{"formula": "Pm-3m CsPbCl3(100) on P4/nmm CaHI(001)", "xc": "r2SCAN+rVV10", "W_sep [J m-2]": 0.22, "shortest interatomic distance across the interface [angstrom]": 3.86, "interface dipole (ID) [eV]": -0.39}